Within LDA, GaScIn$_{2}$N$_{4}$ [R$\bar{3}$m] is found to have a cell volume V (hexagonal axes) of 266.8 Å³, a number of formula units Z of 3 and a volume per atom of 11.12 Å³.
BiSI [P21/m] was studied in r2SCAN+rVV10, where its unit cell volume equals 209.0 Å³ and its number of formula units Z equals 2.
BaEuGd$_{2}$O$_{5}$ [Cmcm] was studied in GGA-PBE, where its unit cell volume equals 603.0 Å³ and its number of formula units Z equals 4.
Within r²SCAN, Sr$_{2}$ZnO$_{2}$(SeO$_{4}$) [P2$_{1}$2$_{1}$2$_{1}$] is found to have a volume of the conventional unit cell (40 atoms) of 640.4 Å³.